Calculated properties

## WC-type NbN
r²SCAN results
mean CLTE (100 K): 1.1 ppm/K
mean CLTE (200 K): 3.2 ppm/K
mean CLTE (300 K): 4.4 ppm/K
mean CLTE (400 K): 5.1 ppm/K
mean CLTE (500 K): 5.4 ppm/K
mean CLTE (700 K): 5.7 ppm/K
experimental value: NbN (fcc, Fm-3m): linear thermal expansion coefficient = 10.1 10⁻⁶/K

## B2 NiAl in Pm-3m, cubic
r²SCAN results
mean CLTE (1000 K): 12.8 ppm/K
mean CLTE (1300 K): 12.9 ppm/K